DFT results

PtS5Ta (#63) / r2SCAN with spin–orbit coupling (remark: The undoped crystal's own electrons and holes change the coefficient by 10 μV/K or more up to 10²⁰ per cm³ at 300 K, up to 10²¹ at 600 K and up to 10²¹ at 900 K, and the second set's often at heavier doping and lower temperature too. Those values hang on the overlap, and on giving electrons and holes the same relaxation time. r2SCAN can close a real gap. HSE06 gives these bands no gap) / ni(300 K) 2.7e+21 cm⁻³ / ni(600 K) 2.8e+21 cm⁻³ / ni(900 K) 2.8e+21 cm⁻³
NiP2W (#194) / HSE06 with spin–orbit coupling / ni(300 K) 1.3e+21 cm⁻³ / ni(600 K) 1.4e+21 cm⁻³ / ni(900 K) 1.5e+21 cm⁻³
In3AlSb4 (I-42m) / r2SCAN with spin–orbit coupling (remark: The undoped crystal's own electrons and holes change the coefficient by 10 μV/K or more up to 10¹⁸ per cm³ at 600 K and up to 10¹⁹ at 900 K, and the second set's often at heavier doping and lower temperature too. Those values, of which some even have their sign reversed, hang on the gap, and on giving electrons and holes the same relaxation time. r2SCAN usually makes a gap too narrow. HSE06 gives these bands a gap of 0.64 eV) / ni(300 K) 6e+14 cm⁻³ / ni(600 K) 9.1e+16 cm⁻³ / ni(900 K) 8.2e+17 cm⁻³
AsP3 (#8) / HSE06 with spin–orbit coupling / ni(300 K) 5.9e+14 cm⁻³ / ni(600 K) 3.7e+17 cm⁻³ / ni(900 K) 4.2e+18 cm⁻³
Na2CdSn (P63/mmc) / r2SCAN with spin–orbit coupling (remark: The undoped crystal's own electrons and holes change the coefficient by 10 μV/K or more up to 10²⁰ per cm³ at 300 K, up to 10²⁰ at 600 K and up to 10²⁰ at 900 K, and the second set's often at heavier doping and lower temperature too. Those values, of which some even have their sign reversed, hang on the overlap, and on giving electrons and holes the same relaxation time. r2SCAN can close a real gap) / ni(300 K) 8.7e+19 cm⁻³ / ni(600 K) 1.1e+20 cm⁻³ / ni(900 K) 1.4e+20 cm⁻³
AgGaTe3Zn (#8) / HSE06 with spin–orbit coupling / ni(600 K) 3.9e+15 cm⁻³ / ni(900 K) 1.6e+17 cm⁻³
MoS2 (P-6m2) / r2SCAN with spin–orbit coupling / ni(900 K) 5.9e+16 cm⁻³
2H-MoSe2 (P63/mmc) / r2SCAN with spin–orbit coupling (remark: The undoped crystal's own electrons and holes change the coefficient by 10 μV/K or more up to 10¹⁸ per cm³ at 900 K, and the second set's often at heavier doping and lower temperature too. Those values hang on the gap, and on giving electrons and holes the same relaxation time. r2SCAN usually makes a gap too narrow. HSE06 gives these bands a gap of 1.46 eV) / ni(600 K) 5.3e+15 cm⁻³ / ni(900 K) 3.4e+17 cm⁻³
Ag2CuPSe4 (#82) / HSE06 with spin–orbit coupling / ni(900 K) 2.4e+16 cm⁻³
Ta2Rh2InSb (I-42d) / HSE06 with spin–orbit coupling / ni(600 K) 5.4e+14 cm⁻³ / ni(900 K) 7.9e+16 cm⁻³
AlSiTe3 (P-31m) / r2SCAN with spin–orbit coupling (remark: The undoped crystal's own electrons and holes change the coefficient by 10 μV/K or more up to 10¹⁸ per cm³ at 900 K, and the second set's often at heavier doping and lower temperature too. Those values hang on the gap, and on giving electrons and holes the same relaxation time. r2SCAN usually makes a gap too narrow. HSE06 gives these bands a gap of 1.47 eV) / ni(600 K) 5.6e+14 cm⁻³ / ni(900 K) 8e+16 cm⁻³
Sb2TeS2 (R3m) / r2SCAN with spin–orbit coupling (remark: The undoped crystal's own electrons and holes change the coefficient by 10 μV/K or more up to 10¹⁸ per cm³ at 600 K and up to 10¹⁹ at 900 K, and the second set's often at heavier doping and lower temperature too. Those values hang on the gap, and on giving electrons and holes the same relaxation time. r2SCAN usually makes a gap too narrow. HSE06 gives these bands a gap of 0.70 eV) / ni(300 K) 1.1e+15 cm⁻³ / ni(600 K) 4.8e+17 cm⁻³ / ni(900 K) 5.2e+18 cm⁻³